Rb4CrS4 (P-43m) was studied in DFT-PBEsol, where its unit cell volume equals 277.5 Å³ and its number of formula units Z equals 1. Cu7O4(AsO4)F4 (Fdd2) was studied in DFT-r2SCAN, where its unit cell volume (Z = 16) equals 3411 Å³ and its volume per atom equals 10.66 Å³. rock-salt LaS (Fm-3m) was studied in DFT (LDA), where its volume of the conventional unit cell equals 193.9 Å³ and its number of atoms in the cell equals 8. Fr2BiP2 (Fmmm) was studied in DFT-r2SCAN, where its cell volume V equals 1749 Å³ and its number of formula units Z equals 8. SmCoGe (Pnma) was studied in DFT-r2SCAN, where its conventional cell volume equals 222.4 Å³ and its number of formula units Z equals 4. Within PET-OMAD-S (machine-learned potential), Hf2ZrNbO8 (Pmm2) is found to have a volume of the unit cell of 129.4 Å³, a number of formula units Z of 1 and a volume per atom of 10.78 Å³. Within PET-MAD-S 1.6 (machine-learned potential), RbKAl2F8 (Cmmm) is found to have a volume of the conventional unit cell of 320.5 Å³ and a number of formula units Z of 2. Within rigid-ion Morse (force field), Al2ZnO4 (R3m) is found to have a cell volume V (hexagonal axes, 21 atoms) of 200.7 Å³.